According to DFT-r2SCAN, orthorhombic SrLaPdPt [Amm2, no. 38] has a CIE L* of 71, an a* coordinate in CIELAB color space of 4, a b* coordinate in CIELAB colour space of -5 and a colour coordinate C* (CIELAB) of 6. At the DFT-r2SCAN level, La2ScPd4Sn3 [P-4m2] shows a CIE L* of 73, an a* coordinate in CIELAB color space of 0.00, a b* coordinate in CIELAB colour space of 7 and a colour coordinate C* (CIELAB) of 7. According to DFT-r2SCAN, orthorhombic ScCuAu₂ [Pmmn, no. 59] has a CIE L* of 76, an a* coordinate in CIELAB color space of 8, a b* coordinate in CIELAB colour space of 7 and a colour coordinate C* (CIELAB) of 10. At the DFT-r2SCAN level, SrNb3S6 [P63/mcm] shows a CIE L* of 65, an a* coordinate in CIELAB color space of -1, a b* coordinate in CIELAB colour space of -5 and a colour coordinate C* (CIELAB) of 6. At the DFT-r2SCAN level, rhombohedral Mg₂TcGa₃ [R3̄m, no. 166] shows a CIE L* of 72, an a* coordinate in CIELAB color space of 2, a b* coordinate in CIELAB colour space of -2 and a colour coordinate C* (CIELAB) of 3. At the DFT-r2SCAN level, Ag5PdSe5 [C2/m] shows a CIE L* of 71, an a* coordinate in CIELAB color space of 0.00, a b* coordinate in CIELAB colour space of 5 and a colour coordinate C* (CIELAB) of 5. At the DFT-r2SCAN level, orthorhombic V₃MoMn₄ [Pmmm, no. 47] shows a CIE L* of 75, an a* coordinate in CIELAB color space of 1, a b* coordinate in CIELAB colour space of -3 and a colour coordinate C* (CIELAB) of 3. At the DFT-r2SCAN level, KNpB12 [Fm-3m] shows a CIE L* of 63, an a* coordinate in CIELAB color space of -5, a b* coordinate in CIELAB colour space of -2 and a colour coordinate C* (CIELAB) of 6.